{"compound": "CuBC₄N₄", "space_group": "P4̄3m, #215", "method": "GGA-PBEsol", "volume of the conventional unit cell (Z = 1) [Å³]": 154.8}
{"compound": "C37H18Cl12O6P2", "space_group": "R3", "method": "r²SCAN+rVV10", "volume of the conventional unit cell (hexagonal axes, 225 atoms) [Å³]": 2990}
{"compound": "epsilon-FeSi", "space_group": "P213", "method": "PBEsol, at 300 K with vibrations, on the crystal relaxed again in that", "volume of the conventional unit cell (8 atoms) [Å³]": 86.16, "volume per atom [Å³]": 10.77}
{"compound": "In₆GaTe₆Se", "space_group": "R3m, #160", "method": "PET-MAD-S 1.6 (machine-learned potential)", "volume of the conventional unit cell (hexagonal axes) [Å³]": 1219, "number of formula units Z": 3, "volume per atom [Å³]": 29.02}
{"compound": "tsumoite (BiTe)", "method": "vdW-DF-cx", "volume of the conventional unit cell (Z = 6) [Å³]": 406.7, "volume per atom [Å³]": 33.89}
{"compound": "In5Al", "space_group": "Cmmm", "method": "PET-OMat-S (machine-learned potential)", "remark": "doubtful: it relaxed to a cell whose proportions differ from the given one's by over 8%", "volume of the conventional unit cell [Å³]": 314.7, "number of formula units Z": 2}
{"compound": "Pt₈AlGe₇", "space_group": "Pm, #6", "method": "OFR2", "volume of the conventional unit cell [Å³]": 257.4, "number of formula units Z": 1}
{"compound": "Pb₂ZrSnO₆", "space_group": "Pmm2, #25", "method": "r²SCAN", "volume of the conventional unit cell (10 atoms) [Å³]": 142.1}
{"compound": "Li₃AlP₂", "space_group": "Cmce, #64", "method": "r²SCAN", "volume of the conventional unit cell [Å³]": 782.9, "number of atoms in the cell": 48}
{"compound": "Nb₆PbSi", "space_group": "Pm3̄, #200", "method": "GGA-PBEsol", "volume of the conventional unit cell (8 atoms) [Å³]": 139.6}
{"compound": "KTl₂WCl₈", "space_group": "P2/m, #10", "method": "r²SCAN+U+rVV10", "volume of the conventional unit cell (12 atoms) [Å³]": 360.5, "volume per atom [Å³]": 30.04}
{"compound": "face-centered cubic Ru", "method": "GGA-PBE", "volume of the conventional unit cell [Å³]": 55.81, "number of atoms in the cell": 4}
{"compound": "Ba3Se2Te", "space_group": "P-3m1", "method": "N12", "volume of the conventional unit cell [Å³]": 227.4, "number of atoms in the cell": 6}
{"compound": "HgSeS₂", "space_group": "C2/c, #15", "method": "r²SCAN", "volume of the conventional unit cell (16 atoms) [Å³]": 410.4, "volume per atom [Å³]": 25.65}
{"compound": "MnCo₂Pb", "space_group": "Fm3̄m, #225", "method": "r²SCAN+rVV10", "volume of the conventional unit cell [Å³]": 221.0, "number of formula units Z": 4}
{"compound": "low-temperature Tl₃PbBr₅", "method": "r²SCAN+rVV10", "volume of the conventional unit cell [Å³]": 1161, "number of atoms in the cell": 36}
{"compound": "ZnB₄Ge", "space_group": "Pmmm, #47", "method": "LDA", "volume of the conventional unit cell [Å³]": 55.35, "number of atoms in the cell": 6, "volume per atom [Å³]": 9.225}
{"compound": "K₂Cd₂Te₃", "space_group": "Imm2, #44", "method": "r²SCAN", "volume of the conventional unit cell (14 atoms) [Å³]": 485.0, "volume per atom [Å³]": 34.64}
{"compound": "Hf₂TiN₃", "space_group": "Immm, #71", "method": "PET-OMat-S (machine-learned potential)", "volume of the conventional unit cell (12 atoms) [Å³]": 133.0}
{"compound": "CsPbBiBr6", "space_group": "P312", "method": "GGA-PBEsol", "volume of the conventional unit cell [Å³]": 390.4, "number of formula units Z": 1}
{"compound": "Li3As", "space_group": "Fm-3m", "method": "GGA-PBEsol", "volume of the conventional unit cell [Å³]": 224.5, "number of formula units Z": 4}
{"compound": "PbCdSe2", "space_group": "P3m1", "method": "MACE-MPA-0 (machine-learned potential)", "volume of the conventional unit cell (Z = 3) [Å³]": 418.4}
{"compound": "BaMg₂CdGa", "space_group": "I4mm, #107", "method": "HSE06", "volume of the conventional unit cell (Z = 2) [Å³]": 280.1, "volume per atom [Å³]": 28.01}
{"compound": "Rh₂PdAuNi₄Ge₄", "space_group": "I4mm, #107", "method": "HSE06", "volume of the conventional unit cell [Å³]": 318.9, "number of atoms in the cell": 24, "volume per atom [Å³]": 13.29}